DFT results

compound; space group; method; result
monoclinic Na3O5RbW; C2/m; r²SCAN; "electron mass (at 3° from a) 2.4 m_e; electron mass (along b) 17 m_e; electron mass (at 3° from the normal to the ab plane) 29 m_e"
orthorhombic AsBaMgSbSr; Cmc2_1; r2SCAN+rVV10; "electron mass (along a) 0.22 m_e; electron mass (along c) 0.74 m_e; electron mass (along b) 0.93 m_e"
orthorhombic C11H6Li2N6O; Ima2; r2SCAN+rVV10; "electron mass (along a) 2.2 m_e; electron mass (along c) 20 m_e; electron mass (along b) 29 m_e"
monoclinic C5H5NCl2; P2_1/m; r2SCAN+rVV10; "electron mass (along b) 2.5 m_e; electron mass (at 2° from a) 8.4 m_e; electron mass (at 2° from the normal to the ab plane) 42 m_e"
tetragonal BaMg2P2; I4/mmm; r²SCAN; "electron mass (in the ab plane) 0.38 m_e; electron mass (along c) 0.32 m_e"
monoclinic B2MgO16S4; C2/c; r²SCAN; "electron mass (along b) 0.59 m_e; electron mass (at 8° from [101]) 0.65 m_e; electron mass (at 5° from [10−1]) 0.69 m_e"
MnTiO3; P-1; r2SCAN+U; "electron mass (along a) 1.9 m_e; electron mass (along c) 13 m_e; electron mass (normal to the ac plane) 20 m_e"
triclinic CrPSe3; P-1; r2SCAN+rVV10; "electron mass (at 12° from [11−1]) 0.85 m_e; electron mass (at 25° from a) 1.1 m_e; electron mass (at 18° from b) 2.1 m_e"
orthorhombic AgO2Y; Pnma; r²SCAN; "electron mass (along c) 0.68 m_e; electron mass (along a) 1.1 m_e; electron mass (along b) 1.1 m_e"
BaMnSe2; P21/c; r2SCAN+rVV10; "electron mass (along b) 1.2 m_e; electron mass (at 14° from c) 1.7 m_e; electron mass (at 14° from the normal to the bc plane) 2.6 m_e"
monoclinic CrF6GaIn; C2; r2SCAN+U; "electron mass (at 6° from the normal to the bc plane) 2.4 m_e; electron mass (along b) 2.8 m_e; electron mass (at 6° from c) 3.1 m_e"
trigonal CsF6HgRb; P3m1; r²SCAN; electron mass (in the ab plane) 8.8 m_e